Q: What does r²SCAN give for Cs2RbCrH6 [Fm-3m]?
A: The volume of the conventional unit cell is 742.8 Å³ and the number of atoms in the cell is 40.

Task: estimate the GFN1-xTB (tight binding) result for Pt3 Se10 Ti2 [P-3m1].
Answer: volume of the conventional unit cell 281.1 Å³ and number of formula units Z 1

Q: What does PBE+D2 give for Mg1 O4 Ti2 [Fd-3m]?
A: The volume of the conventional unit cell (56 atoms) is 606.0 Å³.

Q: What does GGA-PBEsol give for Al1 As5 In5 N1 [Cm]?
A: The volume of the conventional unit cell (24 atoms) is 591.4 Å³ and the volume per atom is 24.64 Å³.

Task: estimate the PET-OMAD-S (machine-learned potential) result for Cd1 Ga1 Pt2 [P4/mmm].
Answer: volume of the conventional unit cell 62.40 Å³, number of formula units Z 1 and volume per atom 15.60 Å³

Task: estimate the MACE-MPA-0 (machine-learned potential) result for Mo1 Ru1 [P-6m2].
Answer: volume of the conventional unit cell (Z = 1) 29.78 Å³

Q: What does r²SCAN give for Ca1 O4 Y2 [Fd-3m]?
A: The volume of the conventional unit cell is 884.9 Å³ and the number of atoms in the cell is 56.

Task: estimate the r²SCAN result for ScAlSiO5 [Pmma].
Answer: volume of the conventional unit cell (Z = 2) 172.5 Å³ and volume per atom 10.78 Å³

Task: estimate the r2SCAN+rVV10 result for At1 Ba1 H1 [P-6m2].
Answer: volume of the conventional unit cell 92.04 Å³, number of atoms in the cell 3 and volume per atom 30.68 Å³

Q: What does LAK give for ZnTe (zinc telluride)?
A: The volume of the conventional unit cell is 241.0 Å³ and the number of formula units Z is 4.

Q: What does r2SCAN+rVV10 give for pyrochroite manganese(II) hydroxide [P-3m1]?
A: The volume of the conventional unit cell is 43.25 Å³, the number of atoms in the cell is 5 and the volume per atom is 8.650 Å³.

Task: estimate the GGA-PBEsol result for Co1 Cr3 [Pm-3n].
Answer: volume of the conventional unit cell (Z = 2) 87.69 Å³